{"compound": "WNi4", "space_group": "I4/m", "system": "at 600 K", "method": "r²SCAN", "remark": "metallic, and in good metals electrons carry most of the heat; by r2SCAN, their part is 28 W/(m K) at 300 K; the lattice part leaves out scattering by electrons, so may be too high", "phononic part of the thermal conductivity for heat flow along the crystallographic a axis [W/mK]": 5.2, "lattice thermal conductivity along [010] [W/mK]": 5.2, "LTC along the c-axis [W/mK]": 5.7}
{"compound": "TaN (10-10) [P-6m2]/C-type Dy2O3 (110)", "method": "r²SCAN+rVV10", "shortest interfacial contact distance [angstrom]": 1.86, "interfacial dipole energy [eV]": 2.88}
{"compound": "Ba2 La1 O6 Zr1", "space_group": "C2/m", "system": "12 GPa", "method": "PET-MAD-S 1.6 (machine-learned potential)", "atomic volume [Å³/atom]": 15.2}
{"compound": "zircon-type YAsO4", "space_group": "I4_1/amd", "system": "vacant As site, Δμ at the growth limit of lowest defect ΔHf", "method": "r²SCAN with HSE06 band edges", "remark": "further charges may be stable", "formation energy (charge +1, Fermi level at VBM) [eV]": 3.34, "formation energy (charge 0, Fermi level at VBM) [eV]": 6.39, "formation energy (charge -1, Fermi level at VBM) [eV]": 9.78, "formation energy (charge -2, Fermi level at VBM) [eV]": 13.81, "formation energy (charge -3, Fermi level at VBM) [eV]": 17.74, "formation energy (charge -4, Fermi level at VBM) [eV]": 22.05}
{"compound": "SrNiRuO6", "space_group": "C2", "method": "r²SCAN+U", "local magnetic moment on Ni [μ_B]": 0.04, "local magnetic moment on Ru [μ_B]": 0.95}
{"compound": "Co1 Ru1 Ta1", "space_group": "P6_3/mmc", "system": "ε = +3% along [0001], all other strain components zero", "method": "HSE06", "lowest zone-center optical phonon frequency (negative if imaginary) [1/cm]": 97.23}
{"compound": "SrCa8As6", "space_group": "R-3", "method": "r²SCAN+rVV10", "mass-specific isochoric heat capacity at 298 K [J/(g K)]": 0.415}
{"compound": "C1 Ge1 K1 O7 P1", "space_group": "P2_1", "method": "r²SCAN", "energy above the convex hull [meV atom⁻¹]": 12, "atomization energy per atom [eV per atom]": 5.22, "D_calc [g cm⁻³]": 3.15}
{"compound": "Cr1 Na3 O8 Sc3", "space_group": "R-3m", "method": "r²SCAN+U", "average partial charge on sodium by Bader partitioning [e]": 0.87, "average partial charge on scandium by Bader partitioning [e]": 2.06, "average partial charge on chromium by Bader partitioning [e]": 2.05, "average partial charge on oxygen by Bader partitioning [e]": -1.35}
{"compound": "fcc Au (110)/hexagonal VB2 (10-11)", "method": "r²SCAN+rVV10", "W_sep [J m-2]": 2.58, "shortest interfacial contact distance [angstrom]": 2.20, "Φ(Au) − Φ(VB2) [eV]": 0.270}
{"compound": "Al1 Y4 Zn3", "space_group": "Pmmm", "method": "r²SCAN", "elastic stiffness C44 [GPa]": 25.0, "elastic stiffness C55 [GPa]": 57.0, "elastic stiffness C66 [GPa]": 58.3}
{"compound": "Al4 Co1 Fe3", "space_group": "Cmmm", "system": "double counting: fixed, bands: r2scan, kelvin: 600", "method": "r²SCAN+DMFT at 600 K with a fixed double counting, paramagnetic", "Eg (DMFT, paramagnetic) [eV]": 0.0, "largest long-lived local moment along one axis in paramagnetic DMFT [μ_B]": 0.83, "max. local √⟨m_z²⟩ (DMFT) [μ_B]": 1.77}